DFT results

HfPt3Se6Te2 (No. 156) by rev-vdW-DF2 -> volume of the unit cell 277.5 Å³, number of atoms in the cell 12, volume per atom 23.13 Å³
ThCuPO (No. 129) by SevenNet-l3i5 (machine-learned potential) -> volume of the conventional unit cell (8 atoms) 126.5 Å³
ScAlRu2 (No. 225) by PBEsol -> unit cell volume (Z = 4) 231.8 Å³
Hf2CAs (No. 194) by vdW-DF-cx -> volume of the conventional unit cell (8 atoms) 124.7 Å³, volume per atom 15.59 Å³
ordered ZnS0.5Se0.5 (No. 156) by r2SCAN -> unit cell volume (16 atoms) 337.8 Å³, volume per atom 21.11 Å³
NbTa3 (Cmmm) by WC -> cell volume 142.0 Å³, number of atoms in the cell 8
PdNi8 (No. 139) by PET-OMat-S (machine-learned potential) -> unit cell volume 203.9 Å³, number of formula units Z 2
Sr2BiNbO6 (No. 12) by HSE06 -> unit-cell volume (Z = 2) 294.1 Å³
SnPb3Se3Te (R3m) by GFN1-xTB (tight binding) -> conventional cell volume (hexagonal axes) 706.0 Å³, number of atoms in the cell 24
Y2Ru (No. 62) by r2SCAN -> unit cell volume 289.0 Å³, number of formula units Z 4
zinc-blende ZnSe (No. 216) by PBE -> cell volume (Z = 4) 187.8 Å³
AlCu (No. 8) by PET-OMAD-S (machine-learned potential) -> cell volume 157.3 Å³, number of atoms in the cell 12
orthorhombic Mo2NiB2 by r2SCAN+SOC -> volume of the conventional unit cell 102.1 Å³, number of atoms in the cell 10
BaIrNiZn (No. 160) by PBEsol -> cell volume (hexagonal axes) 254.6 Å³, number of atoms in the cell 12
MgNi2B2 (I4/mmm) by r2SCAN -> cell volume (10 atoms) 97.90 Å³
NaS3 (No. 44) by HSE06 -> unit cell volume (Z = 2) 189.2 Å³
LaYbAsTe (No. 123) by r2SCAN+rVV10 -> unit-cell volume 119.6 Å³, number of atoms in the cell 4
CdHg3STe3 (No. 25) by PBE -> unit-cell volume 272.6 Å³, number of atoms in the cell 8
Ba2Ge (No. 62) by r2SCAN -> volume of the conventional unit cell (Z = 4) 468.5 Å³
NaLi2Sr8Cu2Si4Cl5 (No. 10) by r2SCAN+rVV10 -> cell volume V (Z = 2) 1127 Å³, volume per atom 25.62 Å³
Ca3Ag7Zn4 (No. 12) by r2SCAN -> unit cell volume 560.6 Å³, number of formula units Z 2
K6AtCl5 (C2/m) by r2SCAN+rVV10 -> unit-cell volume (24 atoms) 789.8 Å³
CoCr5S8 (No. 119) by r2SCAN -> unit cell volume 495.9 Å³, number of formula units Z 2
NaCuF3 (Pnma) by PBEsol (remark: doubtful: it relaxed to a cell whose proportions differ from the given one's by over 8%) -> cell volume V 229.6 Å³, number of atoms in the cell 20
CuInHfS3 (No. 63) by r2SCAN -> conventional cell volume 503.5 Å³, number of atoms in the cell 24, volume per atom 20.98 Å³
BaCu2GeS4 (No. 152) by PET-OMat-S (machine-learned potential) -> unit cell volume (24 atoms) 529.9 Å³
NaCrSi2O6 pyroxene by r2SCAN+U -> volume of the conventional unit cell (Z = 4) 420.4 Å³
scheelite-type PbWO4 (I41/a) by r2SCAN -> cell volume V (24 atoms) 361.4 Å³
Pt2AsTe (No. 187) by SCAN -> unit cell volume 77.08 Å³, number of atoms in the cell 4
Al3P2As (No. 156) by GFN1-xTB (tight binding) -> unit cell volume (Z = 1) 128.7 Å³, volume per atom 21.46 Å³
SrNi3VO8 (R-3m) by PBE+U -> unit cell volume (hexagonal axes, Z = 3) 513.2 Å³, volume per atom 13.16 Å³
TlRhS2 (R3m) by HSEsol+SOC -> conventional cell volume (hexagonal axes) 235.0 Å³, number of formula units Z 3